DFT results

compound; symmetry; case; theory; result
CaTa2H6; I4/mmm; element: H; PET-MAD, harmonic (on a structure that the potential relaxed and DFT didn't); "edge ratio ν_high/ν_low of the lowest-lying vibrational band gap predicted by an ML potential (1 for a gapless spectrum) 4.12; zero-point energy from a machine-learned potential 162.8 meV/atom; vibrational entropy at 298 K from a machine-learning potential 105.3 J/(mol K); MLIP harmonic C_V(298 K) 85.5 J/(mol K); average vibrational frequency of H from a machine-learning potential 1232 1/cm; 1D u_rms (H, 298 K, ML potential) 0.125 Å"
LiV2H6; Immm; element: H; a learned potential, harmonic, on a structure that the potential relaxed and DFT didn't; "edge ratio ν_high/ν_low of the lowest-lying vibrational band gap predicted by an ML potential (1 for a gapless spectrum) 1.88; zero-point energy from a machine-learned potential 167.5 meV/atom; vibrational entropy at 298 K from a machine-learning potential 72.9 J/(mol K); average vibrational frequency of H from a machine-learning potential 1211 1/cm; 1D u_rms (H, 298 K, ML potential) 0.131 Å"